{"formula": "Cs2AgCu2Br6", "sg": "C2/m", "xc": "r²SCAN+U+rVV10", "total magnetic moment [μB/formula unit]": 0.00}
{"formula": "GaFeMn4", "sg": "C2/m", "xc": "DFT-r2SCAN", "total magnetic moment [μB/formula unit]": 0.00}
{"formula": "Sn2BaP2", "sg": "R-3m", "xc": "r²SCAN+rVV10", "total magnetic moment [μB/formula unit]": 0.00}
{"formula": "Dy2NiSi2", "sg": "Immm", "xc": "DFT-r2SCAN", "remark": "4f moments left out", "total magnetic moment [μB/formula unit]": 0.54}
{"formula": "FeCaSrMgO6", "sg": "F-43m", "xc": "DFT-HSE06", "remark": "another spin order may be lower", "total magnetic moment [μB/formula unit]": 4.0}
{"formula": "Y5Sb4Te", "sg": "Immm", "xc": "DFT-r2SCAN", "total magnetic moment [μB/formula unit]": 0.00}
{"formula": "SrLaNiCu2", "sg": "Cmcm", "xc": "DFT-r2SCAN", "total magnetic moment [μB/formula unit]": 0.00}
{"formula": "Bi2Mn2Ba2O", "sg": "P63/mmc", "xc": "DFT-r2SCAN", "remark": "not the ground state", "total magnetic moment [μB/formula unit]": 9.97}